Calculated properties

LDA predicts that GaSbNAs (Pmn2_1) has a volume of the conventional unit cell of 152.3 Å³ and a number of formula units Z of 2. PET-OMAD-S (machine-learned potential) gives ScBN2 (R3m) a unit cell volume (hexagonal axes, Z = 3) of 117.7 Å³. MS-PBEl gives FeNiZn2 (P4/mmm) a conventional cell volume of 48.38 Å³ and a number of formula units Z of 1. HSE06 gives CaAu2Se2 (P-3m1) a volume of the conventional unit cell of 122.7 Å³ and a number of formula units Z of 1. PET-MAD-S 1.6 (machine-learned potential) gives Cd2ZnS2Se (Imm2) a cell volume V of 292.2 Å³ and a number of atoms in the cell of 12. r²SCAN+rVV10 predicts that YZr2Te3 (C2/m) has a conventional cell volume (Z = 4) of 618.0 Å³. PET-OMat-S (machine-learned potential) gives HfZrN2 (P4mm) a volume of the unit cell of 142.8 Å³ and a number of formula units Z of 3. PBE gives Hf2Ir5Cu (P4/mmm) a unit cell volume (Z = 2) of 247.0 Å³.